Computed values

orthorhombic K1 O6 Ta1 Te1 [Imma] / HSE06 hybrid DFT / magnetic moment per atom 0.00 μ_B/atom
monoclinic Ce2 Mo1 N6 Ta1 [P21/c] / r2SCAN meta-GGA / unscreened free-carrier plasma energy ħω_p 2.36 eV / lowest unscreened intraband plasma energy over electric-field directions 2.15 eV / lowest-energy plasmon 13.74 eV / solar absorptance at zero transmittance 57 % / light transmittance τ_v of a 10 nm layer 29 % / width of the hyperbolic region 0.00 eV
rhombohedral F6 Ni1 Rh1 [R-3] / r2SCAN+U / NN Rh–F separation 1.92 Å / NN Ni–F separation 1.99 Å
triclinic Br8 Cd2 Mn1 Tl1 [P-1] / r2SCAN+U+rVV10 / absolute value of the spin moment μ_S at the Mn site (SOC included) 4.10 μB / total spin moment (SOC included) 4.01 μB per formula unit